DFT results

We ran Boltzmann equation in r²SCAN+U on BaCu6O4 (space group Pnna) (temperature: 300) and found that its r2SCAN+U direction-averaged lattice thermal conductivity κ_L at 300 K is 0.96 W/(m·K), its κ_lat along the lowest-conductivity axis (T = 300 K, BTE, r²SCAN+U) is 0.77 W/(m·K), its ratio of maximum to minimum directional lattice thermal conductivity at 300 K from the Boltzmann transport equation with r2SCAN+U is 1.43, its average frequency-normalised phonon broadening at 300 K from r2SCAN+U Boltzmann transport calculations is 3.85 % and its κ_C/(κ_P + κ_C) at T = 300 K (r2SCAN+U phonon BTE) is 37.23 %.
We ran r2SCAN on ErB2C2 (space group P4/mbm) and found that its rms vibrational amplitude of erbium along a single axis at T = 0 K is 0.030 Å, its rms vibrational amplitude of boron along a single axis at T = 0 K is 0.053 Å and its rms vibrational amplitude of carbon along a single axis at T = 0 K is 0.052 Å.
We ran r²SCAN+rVV10 on ZrHf2Se6 (space group C2/m) and found that its distance to the convex hull is 9 meV/atom, its cohesive energy (E_coh) is 5.50 eV per atom, its calculated density is 6.54 g/cm3 and its formation energy with SOC is -1.543 eV per atom.
When CuH2N (space group P-42_1m) is calculated with r²SCAN+rVV10 (remark: doubtful: it includes the strain energy of another functional's geometry), the enthalpy of formation is 0.14 eV per atom.
We ran r²SCAN+rVV10 on Er6CsCI12 (space group R-3) and found that its hole eff. mass (ab plane) is 6.2 m_0 and its effective mass of holes in the c direction is 16 m_0.
We ran r²SCAN+rVV10 on a SnZnCu2TeSe3(1 1 0) slab (space group Cm) (top layer half a layer of Zn, then Se and, on the other side, top layer half a layer of Zn, then Te) and found that its avg. surface energy γ_s is 0.61 J m⁻² and its average isotropic surface stress (positive = tensile) is 0.0 N/m.
When K2CaHfSe4 (space group P2/m) is calculated with r²SCAN+rVV10, the calculated E_g is 1.26 eV.
We ran r2SCAN on AlTlK2F6 (space group R-3) and found that its energy offset between the first and second valence bands is 1.18 eV.
We ran r²SCAN+SOC on valence-band holes in NaSi (space group C2/c) and found that its Seebeck coefficient at 600 K and a carrier concentration of 1e+18 cm⁻³ is 678 μV/K, its Seebeck coefficient at 600 K and a carrier concentration of 1e+19 cm⁻³ is 480 μV/K, its Seebeck coefficient at 600 K and a carrier concentration of 1e+20 cm⁻³ is 283 μV/K and its Seebeck coefficient at 600 K and a carrier concentration of 1e+21 cm⁻³ is 107 μV/K.
We ran r2SCAN on B3O2F5 (space group P21) and found that its enthalpy of formation is -2.85 eV per atom.
When FeB4O7 (space group P21/m) is calculated with r²SCAN+U, the average Bader volume of Fe is 9.8 Å³, the average Bader volume of B is 1.2 Å³ and the average Bader volume of O is 11.1 Å³.
We ran r2SCAN on Mg4Ru5P2 (space group Pbam) and found that its EFG tensor eigenvalue V_zz for P is 2.80 ×10²¹ V/m² and its quadrupole asymmetry parameter for phosphorus is 0.01.
We ran r²SCAN+rVV10 on In2SiF6 (space group Fmmm) and found that its volume is 15.8 A^3/atom.
We ran PBEsol on PbBaTe2 (space group R-3m) and found that its bulk modulus B is 38 GPa.
We ran r2SCAN on HfK2Si3O9 (space group P6_3/m) and found that its electron effective mass m* is 0.49 m_0.
We ran r2SCAN on Zn2AgMg (space group I-4m2) and found that its n(Ag 4d) per atom summed over filled states is 9.9, its normalized first moment of the occupied Ag 4d projected density of states about E_F is -5.66 eV, its n(Zn 3d) per atom summed over filled states is 10 and its normalized first moment of the occupied Zn 3d projected density of states about E_F is -7.85 eV.
When SnRhNiMn (space group F-43m) is calculated with r2SCAN, the volume-normalised absorption cross-section of a small spherical particle in water over 400–700 nm is 18 μm²/μm³ and the volume-normalised absorption cross-section of a small spherical particle in water over 700–1350 nm is 10 μm²/μm³.
When NiMg2CaBa (space group P4/mmm) is calculated with r2SCAN, the average Bader volume of Ba is 35.5 Å³, the average Bader volume of Ca is 17.9 Å³, the average Bader volume of Mg is 17.4 Å³ and the average Bader volume of Ni is 56.2 Å³.
When the In0.25Ga0.75As0.0625Sb0.9375/AlAs0.375Sb0.625 interface, strained to GaSb (001) is calculated with HSE06+SOC, the conduction band offset ΔE_c (positive if lower in In0.25Ga0.75As0.0625Sb0.9375) is 0.379 eV, the valence band offset ΔE_v (positive if lower in AlAs0.375Sb0.625) is 0.602 eV, the calculated band gap E_g of In0.25Ga0.75As0.0625Sb0.9375 is 0.345 eV and the calculated band gap E_g of AlAs0.375Sb0.625 is 1.33 eV.
We ran r2SCAN on Pd2Ta (space group Immm) (at T = 600 K) (remark: metallic, and in good metals electrons carry most of the heat; by r2SCAN, their part is 47 W/(m K) at 300 K; the lattice part leaves out scattering by electrons, so may be too high) and found that its lattice thermal conductivity κ_L in the a direction is 5.5 W/(m·K), its b-direction phonon thermal conductivity k_ph is 5.4 W/(m·K) and its lattice part of the thermal conductivity along c is 4.2 W/(m·K).
We ran SG4 on L10 AgPd (space group P4/mmm) (1 + 1 superlattice) and found that its DOS within ~0.4 eV of E_F is 0.623 states/eV per atom.
When C15H18INO (space group P-1) is calculated with r²SCAN+rVV10, the EFG tensor eigenvalue V_zz for O is -15.3 ×10²¹ V/m², the quadrupole asymmetry parameter for oxygen is 0.15, the magnitude of e²qQ/h at the O site is 9.48 MHz, the maximum oxygen nuclear quadrupole resonance (NQR) frequency is 2.83 MHz, the EFG tensor eigenvalue V_zz for N is -8.46 ×10²¹ V/m² and the quadrupole asymmetry parameter for nitrogen is 0.13.
We ran r²SCAN with HSE06 band edges on C substituting for As (C_As) in ZnSrAsF (space group P4/nmm) (growth conditions most conducive to defect formation) (remark: further charges may be stable) and found that its formation energy in the 0 charge state with the Fermi level at the valence band maximum is 3.02 eV and its formation energy in the -1 charge state with the Fermi level at the valence band maximum is 3.42 eV.
When ZrHfCSe (space group P-3m1) is calculated with r2SCAN, the density of states at the Fermi energy is 0.17 per eV per atom.